Simulation summary

Within PBEsol, epsilon-ZrH2 in I4/mmm, no. 139 (at 16 GPa) is found to have a density of states N(E) averaged over approximately EF ± 0.2 eV of 0.151 states/eV per atom, an average Fermi velocity of 5.377 10⁵ m/s, a direction-averaged Drude plasma frequency of 4.131 eV, an intraband plasma energy for polarisation parallel to the basal plane of 4.052 eV, an ωp ∥ c of 4.287 eV and a ρ0λ averaged over transport directions of 18.49 10⁻¹⁶ Ω m².